{"compound": "tetragonal VAg₃", "space_group": "I4/mmm", "method": "r²SCAN-L", "remark": "not the ground state", "magnetic moment [μB per formula unit]": 2.89}
{"compound": "spinel ZnV₂S₄", "method": "r2SCAN meta-GGA", "magnetic moment [μB per formula unit]": 0.00}
{"compound": "Cs2ReI2Cl4", "space_group": "I4/mmm", "method": "r²SCAN+rVV10", "magnetic moment [μB per formula unit]": 0.00}
{"compound": "Na2PdBr6", "space_group": "R-3", "method": "r²SCAN+rVV10", "magnetic moment [μB per formula unit]": 0.00}